Within MACE-MPA-0 (machine-learned potential), L12 NbRh<sub>3</sub> is found to have a minimum optical phonon frequency ω<sub>min</sub> at the Γ point (imaginary modes negative) of 122.8 cm-1.
NiAg<sub>2</sub>In (space group I4/mmm) (lattice fixed to that of AuAg<sub>2</sub>In) was studied in MACE-MPA-0 (machine-learned potential), where its minimum optical phonon frequency ω<sub>min</sub> at the Γ point (imaginary modes negative) equals 36.47 cm-1.
Within DFT-PBEsol, MgAgZn (space group Imma) is found to have a minimum optical phonon frequency ω<sub>min</sub> at the Γ point (imaginary modes negative) of 40.21 cm-1, a total EPC strength λ of 0.304 and an electron mean free path λ (300 K) of 17.08 nm.
Within DFT (r2SCAN), ZnIn<sub>4</sub>N<sub>4</sub>S (space group R3m) ((0001) plane strained biaxially by +1%) is found to have a minimum optical phonon frequency ω<sub>min</sub> at the Γ point (imaginary modes negative) of 44.16 cm-1.
Within GAM, WNi<sub>3</sub> (space group I4/mmm) is found to have a minimum optical phonon frequency ω<sub>min</sub> at the Γ point (imaginary modes negative) of 193.1 cm-1.
CsAuCdTe2 (space group Cmme) was studied in DFT (r2SCAN), where its minimum optical phonon frequency ω<sub>min</sub> at the Γ point (imaginary modes negative) equals 17.17 cm-1.
Sc<sub>2</sub>CoAg (space group P4/mmm) was studied in hybrid DFT (HSE06), where its minimum optical phonon frequency ω<sub>min</sub> at the Γ point (imaginary modes negative) equals 123.9 cm-1.
Within rev-vdW-DF2, TiNbSe<sub>4</sub> (space group P-3m1) is found to have a minimum optical phonon frequency ω<sub>min</sub> at the Γ point (imaginary modes negative) of 27.22 cm-1.
Within DFT-PBEsol, ordered PbSe<sub>0.5</sub>Te<sub>0.5</sub> (space group R-3m) ((0001) plane strained biaxially by -1.5%) is found to have a minimum optical phonon frequency ω<sub>min</sub> at the Γ point (imaginary modes negative) of 39.02 cm-1.
Within r2SCAN+rVV10, ordered Sn<sub>0.75</sub>Ge<sub>0.25</sub>Te (space group Pm) is found to have a minimum optical phonon frequency ω<sub>min</sub> at the Γ point (imaginary modes negative) of 22.07 cm-1.
Within DFT (r2SCAN), Mn<sub>3</sub>Co<sub>4</sub>Sn (space group I4/mmm) is found to have a minimum optical phonon frequency ω<sub>min</sub> at the Γ point (imaginary modes negative) of 159.6 cm-1.
Within hybrid DFT (HSE06), LaYCN<sub>2</sub>O<sub>2</sub> (space group P3m1) (at 15 gigapascals) is found to have a minimum optical phonon frequency ω<sub>min</sub> at the Γ point (imaginary modes negative) of 102.0 cm-1.